First-principles data

## chalcopyrite copper gallium diselenide
PET-OMAD-S+D3(BJ) (machine-learned potential) results
unit cell volume: 332.4 Å³
number of atoms in the cell: 16

## MoRu2Ni intermetallic (P4/mmm)
HSE06 results
unit cell volume (Z = 1): 52.01 Å³

## indium aluminum oxide (InAl3O6) (R3)
PBE results
unit cell volume (hexagonal axes): 292.1 Å³
number of formula units Z: 3

## strontium nickel germanide (SrNi3Ge2) (C2/m)
r2SCAN results
unit cell volume (Z = 4): 395.8 Å³

## copper zinc germanium selenide (Fmm2)
PET-OMat-S (machine-learned potential) results
unit cell volume (Z = 4): 721.4 Å³

## lanthanum magnesium hafnium oxide (La2MgHfO6) (R-3)
r2SCAN+U results
unit cell volume (hexagonal axes, Z = 3): 392.1 Å³

## Zn2Ni2PtCoTi2 (C222)
LDA results
unit cell volume (16 atoms): 197.0 Å³

## yttrium oxyselenide (I4/mmm)
r2SCAN results
unit cell volume (Z = 2): 176.3 Å³

## nickel cobalt telluride (NiCo2Te4) (Fd-3m)
r2SCAN results
unit cell volume: 1171 Å³
number of atoms in the cell: 56

## α-quartz-type GaAsO4 (P3121)
PBEsol results
unit cell volume: 249.3 Å³
number of formula units Z: 3

## BiSbSTeSe (Cm)
r2SCAN+D4 results
unit cell volume (Z = 4): 595.4 Å³

## Au4Al intermetallic (F-43m)
r2SCAN results
unit cell volume: 1375 Å³
number of atoms in the cell: 80

## SrCaMn2Bi4 intermetallic (P4mm)
PBEsol results
remark: not the ground state
unit cell volume (8 atoms): 218.3 Å³

## Cd2Ga2Sn3 intermetallic (P1)
PET-OMAD-S (machine-learned potential) results
unit cell volume: 164.4 Å³
number of formula units Z: 1

## strontium telluride (SrTe2) (I4/mcm)
LDA results
unit cell volume: 386.3 Å³
number of atoms in the cell: 12

## strontium calcium tin oxide (SrCaSn2O6) (P4/mmm)
rigid-ion Morse (force field) results
unit cell volume (10 atoms): 132.0 Å³

## hafnium iron boride (HfFeB4) (Cmmm)
r2SCAN results
unit cell volume: 206.6 Å³
number of atoms in the cell: 24
volume per atom: 8.610 Å³

## TaYN2O (P21/c)
MACE-MPA-0 (machine-learned potential) results
unit cell volume: 256.8 Å³
number of formula units Z: 4

## Na2Sm3O10B3 (Cm)
r2SCAN results
unit cell volume (36 atoms): 466.9 Å³

## Pt3Cu4Al intermetallic (R3m)
EAM (force field) results
unit cell volume (hexagonal axes): 329.7 Å³
number of formula units Z: 3

## WO3 (R3)
r2SCAN+rVV10 results
unit cell volume (hexagonal axes): 624.5 Å³
number of formula units Z: 12

## Ru3Cu intermetallic (Pmm2)
LDA results
unit cell volume: 50.98 Å³
number of formula units Z: 1

## B1 erbium arsenide
MACE-MPA-0 (machine-learned potential) results
unit cell volume: 192.4 Å³
number of formula units Z: 4
volume per atom: 24.05 Å³

## lead silicide (PbSi3) (P-6m2)
r2SCAN results
unit cell volume (8 atoms): 195.2 Å³